Simulation summary

compound	symmetry	functional	result
I4 K1 O1 Ta1	No. 5	r2SCAN+rVV10	hole effective mass along the b axis 0.34 m_e; hole effective mass at 25° from [101] 3.2 m_e; hole effective mass at 8° from [10−1] 6.9 m_e
Ac2PH2Br	P-3m1	r2SCAN	m_h (∥ ab) 0.37 m_e
Al1 Cr2 S6 V1	No. 146	r2SCAN	m_h (∥ ab) 2.5 m_e; hole effective mass along c 2.5 m_e
TlY(BO3)2	R-3	r2SCAN	m_h (∥ ab) 1.3 m_e; hole effective mass along c 2.7 m_e
Cs1 Mg1 S3 Y1	No. 63	r2SCAN+rVV10	hole effective mass along the a axis 2.0 m_e; hole effective mass along the b axis 2.7 m_e; hole effective mass along c 12 m_e
Na5MoO5	C2/m	r2SCAN+U	hole effective mass along the b axis 2.8 m_e; hole effective mass at 26° from [101] 3.9 m_e
Cl2 I4 Mo1 Tl2	No. 2	r2SCAN+U+rVV10	hole effective mass at 17° from [110] 0.77 m_e; hole effective mass at 17° from [1−10] 2.5 m_e; m_h at 16° to the (001) plane normal 9.8 m_e
AlIrCl6	C2	r2SCAN+rVV10	hole effective mass at 2° from [10−1] 2.5 m_e; hole effective mass along the b axis 3.0 m_e; effective mass of holes in the [101] direction 3.1 m_e
Er1 O4 Ta1	No. 13	r2SCAN	hole effective mass at 36° from the c axis 1.3 m_e; hole effective mass along the b axis 3.2 m_e; hole effective mass at 36 degrees from the direction perpendicular to the bc plane 4.2 m_e
Ni1 O4 Tc1 Zn1	No. 1	r2SCAN+U	m_h at 4° to the (001) plane normal 4.2 m_e; effective hole mass along a direction 21 degrees from the crystallographic b axis 11 m_e; hole effective mass m_h* at 22° from [100] 26 m_e
Bi1 Nb1 O6 Zr1	No. 163	r2SCAN	m_h (∥ ab) 0.57 m_e; hole effective mass along c 0.65 m_e
Ba2 O1 Se1	No. 31	r2SCAN+rVV10	hole effective mass along the a axis 0.39 m_e; hole effective mass along the b axis 2.8 m_e; hole effective mass along c 8.3 m_e
Bi6 Hf1 O16 P2	No. 5	r2SCAN	m_h at 10° to the (001) plane normal 2.0 m_e; hole effective mass m_h* at 10° from [100] 7.5 m_e; hole effective mass along the b axis 8.3 m_e
Li1 Rb1 S3 Th1	No. 63	r2SCAN+rVV10	hole effective mass along the a axis 1.1 m_e; hole effective mass along the b axis 2.8 m_e; hole effective mass along c 4.5 m_e
F8 Hf1 K1 Na2	No. 10	r2SCAN	hole effective mass along the a axis 11 m_e
O7 Rb2 Se3	No. 2	r2SCAN	hole effective mass at 13° from [11−1] 4.8 m_e; effective hole mass along a direction 22 degrees from the crystallographic b axis 13 m_e; hole effective mass at 27 degrees from the direction perpendicular to the bc plane 23 m_e
Ag1 O2 Pd1	No. 53	r2SCAN	hole effective mass along the a axis 0.94 m_e; hole effective mass along c 1.4 m_e; hole effective mass along the b axis 2.4 m_e
C4H14B5NO11	No. 2	r2SCAN+rVV10	hole effective mass at 11° from [01−1] 21 m_e
O8 P2 Sn1 Zr1	No. 12	r2SCAN	hole effective mass at 18° from the c axis 0.95 m_e; hole effective mass along the b axis 2.5 m_e; hole effective mass at 18 degrees from the direction perpendicular to the bc plane 3.2 m_e
As2 Na2 Th1	No. 164	r2SCAN+rVV10	m_h (∥ ab) 0.92 m_e; hole effective mass along c 1.2 m_e
ordered Cs0.5Li0.5AcS2	No. 63	r2SCAN+rVV10	hole effective mass along c 1.1 m_e; hole effective mass along the a axis 3.8 m_e; hole effective mass along the b axis 7.7 m_e
Br8 Cs1 La1 Zn2	No. 148	r2SCAN+rVV10	m_h (∥ ab) 4.1 m_e
C6H10N2O4	No. 72	r2SCAN+rVV10	hole effective mass along the b axis 4.0 m_e; hole effective mass along c 5.4 m_e; hole effective mass along the a axis 5.6 m_e
F4 O2 Rb2 W1	No. 12	r2SCAN	hole effective mass m_h* at 4° from [100] 22 m_e; m_h at 4° to the (001) plane normal 38 m_e; hole effective mass along the b axis 39 m_e
Ag1 Bi1 In4 S8	No. 160	r2SCAN	m_h (∥ ab) 1.7 m_e; hole effective mass along c 0.97 m_e
rutile GeO2	No. 136	r2SCAN	m_h (∥ ab) 1.2 m_e; hole effective mass along c 1.9 m_e
Ba3Fe2O6	I4/mmm	r2SCAN+U	m_h (∥ ab) 0.93 m_e
H1 P1 S2	No. 33	r2SCAN+rVV10	hole effective mass along the a axis 1.7 m_e; hole effective mass along the b axis 2.4 m_e; hole effective mass along c 6.2 m_e
Ag2 Br9 Cs3 Np1	No. 164	r2SCAN+rVV10	m_h (∥ ab) 2.0 m_e; hole effective mass along c 6.0 m_e
Br1 P1 Se1	No. 14	r2SCAN+rVV10	hole effective mass at 21 degrees from the direction perpendicular to the bc plane 0.86 m_e; effective mass of holes in the [10−1] direction 3.2 m_e; hole effective mass along the b axis 4.5 m_e
F6 In1 Sc1 Sn1	No. 156	r2SCAN+rVV10	m_h (∥ ab) 7.4 m_e; hole effective mass along c 4.6 m_e
Br9 Cr2 Li1 Rb3	No. 164	r2SCAN+U+rVV10	m_h (∥ ab) 1.6 m_e; hole effective mass along c 2.7 m_e